magnesium cadmium zinc oxide MgCdZnO3 (#6)
functional: r2SCAN meta-GGA
total spin moment: 0.00 μB/formula unit

Y2WO6 (P212121)
functional: r2SCAN meta-GGA
net moment per formula unit: 0.00 μB

CsCl-type NpAs (Pm-3m)
functional: AM05
total spin moment: 3.86 μB/formula unit

VNi intermetallic (#221)
functional: DFT (PBEsol)
remark: another spin order may be lower
total magnetic moment: 1.15 μB per formula unit

KErBr4 (P2/c)
functional: r2SCAN+rVV10
remark: 4f moments left out
magnetic moment per formula unit: 0.00 μB

GdC2 (I4/mmm)
functional: DFT (PBEsol)
remark: other calculations of this phase find no net moment
magnetic moment: 6.90 μB/formula unit

Ra2YbAmO6 (Fm-3m)
functional: r2SCAN meta-GGA
total magnetic moment per formula unit: 1.0 μB

WCo4Pt (F-43m)
functional: DFT (PBEsol)
remark: another spin order may be lower
magnetic moment: 2.58 μB per formula unit

LiFeRh2 intermetallic (#225)
functional: r2SCAN meta-GGA
total spin moment per formula unit: 0.00 μB

MgTi2VN4 (P2/c)
functional: r2SCAN meta-GGA
total spin moment per formula unit: 0.00 μB

Co2AgCu (P1)
functional: r2SCAN meta-GGA
remark: another spin order may be lower
total magnetic moment: 3.57 μB/formula unit

radium aluminum americium oxide Ra2AlAmO5 (#4)
functional: r2SCAN meta-GGA
total spin moment per formula unit: 6.00 μB

Ti2Cu3Ga intermetallic (#123)
functional: rVV10
remark: another spin order may be lower
magnetic moment: 0.98 μB/formula unit

FeTi2Ga2 intermetallic (#127)
functional: GAM
remark: another spin order may be lower
total magnetic moment per formula unit: 1.74 μB

Hf2SiO6 (#2)
functional: r2SCAN meta-GGA
magnetic moment: 0.00 μB per formula unit

cesium titanium iodide CsTiI3 (#15)
functional: r2SCAN+U+rVV10
magnetic moment: 0.00 μB/formula unit

Ba2ScInSnO3 (#129)
functional: r2SCAN meta-GGA
net magnetic moment: 0.00 μB per formula unit

platinum indium telluride PtIn2Te5 (#12)
functional: r2SCAN+rVV10
magnetic moment: 0.00 μB/formula unit

platinum copper antimonide Pt4CuSb3 (#12)
functional: r2SCAN+rVV10
net magnetic moment: 0.00 μB per formula unit

yttrium aluminum iron iodide Y2AlFeI2 (#8)
functional: HSE06+D3(BJ)
remark: another spin order may be lower
total magnetic moment per formula unit: 1.95 μB

silver indium telluride Ag5InTe4 (#111)
functional: r2SCAN+rVV10
net moment: 0.00 μB/formula unit

sodium nickel silicide Na6NiSi2 (#164)
functional: r2SCAN meta-GGA
total spin moment: 0.00 μB/formula unit

Hf2MoPd intermetallic (#123)
functional: r2SCAN meta-GGA
net moment per formula unit: 0.00 μB

potassium copper iron chloride KCu2FeCl6 (#2)
functional: r2SCAN+U+rVV10
total spin moment per formula unit: 5.0 μB

vanadium oxide V4O9 (#62)
functional: r2SCAN meta-GGA
total magnetic moment per formula unit: 2.00 μB

Chevrel-phase CuMo3S4 (#2)
functional: r2SCAN+rVV10
magnetic moment: 0.00 μB per formula unit

Na2AlGe (P4/nmm)
functional: r2SCAN meta-GGA
magnetic moment: 0.00 μB per formula unit

palladium mercury antimonide Pd5Hg4Sb (#123)
functional: DFT (PBEsol)
total magnetic moment per formula unit: 0.00 μB

Li2CaMg2Tl5 (P4/mmm)
functional: DFT (PBEsol)
magnetic moment: 0.00 μB/formula unit

PtGeSe (#29)
functional: r2SCAN+rVV10
total magnetic moment: 0.00 μB per formula unit

Sr3SnTeS7 (R3c)
functional: r2SCANh
magnetic moment: 0.00 μB/formula unit

potassium iron fluoride KFeF6 (#166)
functional: r2SCAN+rVV10
remark: another spin order may be lower
magnetic moment: 3.00 μB per formula unit